Simulation summary

Formula; Symmetry; Theory; Bulk modulus B_0 [GPa]
Ti2Co3; I4/mmm; r2SCAN meta-GGA; 162
MgTi3N; Pm-3m, #221; r2SCAN meta-GGA; 149
HfNb2Au6; R-3m; r2SCAN meta-GGA; 177
Ca3CdSe3S; Pm-3m, #221; r2SCAN meta-GGA; 58
Na3Au2Sn; Fmm2, #42; r2SCAN meta-GGA; 36
Nb4Mo3Cr; P4/mmm, #123; r2SCAN meta-GGA; 199
Sm3AuO6; P-1, #2; r2SCAN meta-GGA; 142
HfMoAl; Imma; r2SCAN meta-GGA; 163
FeMoTe2; P3m1, #156; r²SCAN+rVV10; 43
VW3Cr2B4; Amm2, #38; r2SCAN meta-GGA; 333
Sc2Rh4PbAl; P4/mmm, #123; HSEsol; 183
CuNb2Sb3; P-4m2, #115; DFT (PBEsol); 135
SrMg5Ni2; Immm, #71; r2SCAN meta-GGA; 44
Ca2Au3Zn2; C2/m, #12; r2SCAN meta-GGA; 70
Ca2SnGeTe4; Pm, #6; r²SCAN+rVV10; 35
CrTeI; F-43m; r²SCAN+rVV10; 28
SnSbTe; R-3m, #166; r²SCAN+rVV10; 20